Simulation summary

r²SCAN gives La2O3 (space group Pnma) a maximum distance from O to its first-shell neighbors of 2.782 Å.